r2SCAN+rVV10 predicts that monoclinic Sr$_{5}$Cu$_{6}$ThO$_{12}$ in #12 has a volume of the unit cell (Z = 2) of 627.4 Å³.

B3LYP predicts that KYbSiS4 in P21 has a volume of the unit cell of 366.1 Å³, a number of atoms in the cell of 14 and a volume per atom of 26.15 Å³.